Np3YCs4S8 (space group R-3m, No. 166)
functional: r2SCAN+rVV10
cell volume (hexagonal axes, Z = 3): 1439 Å³
volume per atom: 29.97 Å³